Calculated properties

compound	symmetry	functional	result
CuPt-type copper gallium sulfide	-	DFT (PBE)	conventional cell volume (hexagonal axes, 12 atoms) 214.4 Å³
orthorhombic NdPa₂O₆ (neodymium protactinium oxide)	#71	HSE06 hybrid DFT	conventional cell volume (18 atoms) 244.8 Å³; volume per atom 13.60 Å³
CaWO4	I41/a	DFT (PBE)	conventional cell volume (Z = 4) 325.0 Å³
GeF4	I-43m	rev-vdW-DF2	conventional cell volume 165.8 Å³; number of formula units Z 2; volume per atom 16.58 Å³
monoclinic ordered Sn₀.₂₅Ge₀.₇₅S	#6	DFT-LDA	conventional cell volume 161.0 Å³; number of atoms in the cell 8
trigonal V₃TiC₂P₂	#156	DFT (PBEsol)	conventional cell volume 88.83 Å³; number of formula units Z 1
tetragonal Sr₂HfNiO₆ (strontium hafnium nickel oxide)	#123	r2SCAN meta-GGA	conventional cell volume (10 atoms) 125.2 Å³
orthorhombic SnGaZn₂Au₄La₂	#21	MS1	conventional cell volume (20 atoms) 427.3 Å³
β-quartz silica	-	PBE+D3(BJ)	conventional cell volume (Z = 3) 124.6 Å³; volume per atom 13.85 Å³
orthorhombic TaWMo intermetallic	#42	r2SCAN+rVV10	conventional cell volume (12 atoms) 195.2 Å³; volume per atom 16.27 Å³
cubic Cs₃SO₄F	#215	HSE06 hybrid DFT	conventional cell volume 212.3 Å³; number of atoms in the cell 9
cubic perovskite BaMoO3	Pm-3m	PET-OMAD-S (machine-learned potential)	conventional cell volume 64.79 Å³; number of atoms in the cell 5; volume per atom 12.96 Å³